a-B50N30Si14H6 (density 2.748 g/cm³)
functional: r2SCAN+rVV10
remark: a learned potential made the glass
Young's modulus: 303.596 GPa
mean coordination: 4.123
mean bond length: 1.717 Å
formation energy: -0.365 eV/atom
pressure: 4.769 GPa